Pd<sub>2</sub>AgCu<sub>2</sub>In in P-6m2 by DFT-HSE06 => electronic density of states near the Fermi level (within about 0.2 eV) 0.246 states/eV per atom
YbFe<sub>5</sub>P<sub>3</sub> in Pnma by DFT-r2SCAN => g(E<sub>F</sub>) 0.50 per eV per atom
SrIr<sub>2</sub>Ge<sub>2</sub> in I4/mmm by PBEsol + SOC => electrical resistivity at 300 K 19.0 μΩ cm
Y<sub>3</sub>GeO<sub>5</sub>(OH)<sub>3</sub> in P2<sub>1</sub>/m by DFT-r2SCAN => theoretical smallest direct gap 5.02 eV